Simulation summary

r2SCAN run on Cu4SiP8 [I41/a] finished: copper 3d occupation number per atom = 9.7, Cu 3d-band center vs. VBM (occupied states) = -2.67 eV, silicon 3p occupation number per atom = 2.5, Si 3p-band center vs. VBM (occupied states) = -5.59 eV, phosphorus 3p occupation number per atom = 3.6, P 3p-band center vs. VBM (occupied states) = -4.45 eV
r2SCAN run on monoclinic Nb-Fe-Pt compound NbFePt4 [C2/m, no. 12] finished: niobium 4d occupation number per atom = 4.1, mean energy of the filled niobium 4d states measured from the Fermi level = -3.28 eV, iron 3d occupation number per atom = 6.5, mean energy of the filled iron 3d states measured from the Fermi level = -3.34 eV, platinum 5d occupation number per atom = 8.9, mean energy of the filled platinum 5d states measured from the Fermi level = -3.64 eV
r2SCAN+U run on rhombohedral Pu7GeBr12 [R-3, no. 148] finished: plutonium 6d occupation number per atom = 1.5, plutonium 5f occupation number per atom = 5.7, mean energy of the filled plutonium 5f states measured from the Fermi level = -1.14 eV, germanium 4s occupation number per atom = 1.2, mean energy of the filled germanium 4s states measured from the Fermi level = -8.09 eV, germanium 4p occupation number per atom = 3.0
r2SCAN run on orthorhombic La-Zn-In compound La3Zn8In3 [Immm, no. 71] finished: indium 5s occupation number per atom = 1.3, mean energy of the filled indium 5s states measured from the Fermi level = -5.53 eV, indium 5p occupation number per atom = 2.5, mean energy of the filled indium 5p states measured from the Fermi level = -2.64 eV